Calculated properties

FeRu3Al4 (I4/mmm) by r2SCAN → bulk modulus K 195 GPa
intermetallic NdHfIr (P4/nmm) by r2SCAN → volumetric mass density 11.93 g/cm^3, formation energy with respect to competing phases -27 meV per atom, density of states at the Fermi level 1.01 per eV per atom
RbNpS2 (rubidium neptunium sulfide) (P63/mmc) by r2SCAN+rVV10 → energy above hull (E_hull) 0.0 meV per atom, E_coh 4.90 eV atom⁻¹, volumetric mass density 5.61 g/cm^3, SOC-corrected formation energy -1.874 eV atom⁻¹
MgCd2HgTe4 (magnesium cadmium mercury telluride) (Amm2) by PBEsol → polycrystalline shear wave velocity 1.510 km s⁻¹, Debye temperature ΘD from the average sound velocity 156.0 K